- Ca2Ge2Sn in P4/mbm: r2SCAN+rVV10 cell volume (10 atoms) 241.6 Å³
- Ba2Ir3O9 in I23: r2SCAN meta-GGA cell volume 845.0 Å³, number of formula units Z 4